* Eu2Hg6Al [C2/m, #12]: PBE+U volume of the unit cell 983.9 Å³, number of atoms in the cell 36
* HIrS2 [R3m, #160]: MACE-MPA-0 (machine-learned potential) (remark: doubtful: it relaxed to a cell whose proportions differ from the given one's by over 8%) volume of the unit cell (hexagonal axes) 220.0 Å³, number of formula units Z 3